Calculated properties

[DFT (r2SCAN)] Cs8Zr4Ti6Si6O35Te [P1, triclinic]: rigidity modulus = 34 GPa, Young's modulus = 84 GPa
[DFT (r2SCAN)] CsNi(CN)2Cl [I4/mmm, tetragonal]: ΔE to next VB (same spin) = 0.16 eV
[r2SCAN+U] CoV3O8 [Iba2, orthorhombic]: formation energy relative to the convex hull = 0.0 meV atom⁻¹, ρ_calc = 3.81 g/cm^3
[DFT (r2SCAN)] NaNb2O4(PO4) [P212121, orthorhombic]: average Na Bader charge = 0.90 e, average Nb Bader charge = 2.94 e, average P Bader charge = 3.90 e, average O Bader charge = -1.34 e
[r2SCAN+rVV10] LaOBr(001)–Pt(001) interface (remark: this method failed a lab check: a work of adhesion's change between two substrates): ideal work of separation (W_sep) = 0.60 J m⁻², Wad (capped at 2γ_metal) = 0.60 J m⁻², wetting angle θ = 140 deg
[DFT (r2SCAN)] (010) NaGa2(N3)N2 surface [Cmc21, orthorhombic]: E_surf = 0.19 J m⁻²
[MACE-MPA-0 (machine-learned potential)] LiIr2Ge2 [I4/mmm] (remark: without LO-TO splitting): highest optical phonon frequency at Γ = 274 cm^-1
[DFT (r2SCAN)] K10PbHf3Mo12O48 [R-3]: Mo–O nearest-neighbor distance = 1.72 angstrom, Hf–O nearest-neighbor distance = 2.04 angstrom, Pb–O nearest-neighbor distance = 2.51 angstrom, K–O nearest-neighbor distance = 2.75 angstrom
[MACE-MPA-0 (machine-learned potential)] tetragonal perovskite BaPbO3, -1% biaxial strain in the (100) plane (remark: without LO-TO splitting): highest optical phonon frequency at Γ = 613 cm^-1
[DFT-PBEsol] MoPtO4 [I41md, tetragonal]: lowest zone-center optical phonon frequency (negative if imaginary) = 109.2 cm^-1
[DFT (r2SCAN)] Ba2Nb2O7 [C2/m, monoclinic]: static dielectric constant ε0 = 8.0
[r2SCAN and r2SCAN+rVV10] In3ZrF7 [P1, triclinic] (remark: signs depend on the cell's orientation): electronic contribution to the Pockels coefficient r11 = -1.72 pm/V, electronic contribution to the Pockels coefficient r53 = 0.22 pm/V, electronic contribution to the Pockels coefficient r63 = -0.82 pm/V, electronic contribution to the Pockels coefficient r23 = 0.31 pm/V, electronic contribution to the Pockels coefficient r52 = -0.80 pm/V, electronic contribution to the Pockels coefficient r13 = 0.85 pm/V